Computed values

Compound, Space group, System, Functional, Polarization contrast in reflectance at 555 nm [points]
Ca6Ti3Ta5N14, R-3m, -, r2SCAN, 20
fluorite-type TmH2, -, "wavelength: 555, thickness: 200", PBEsol, 0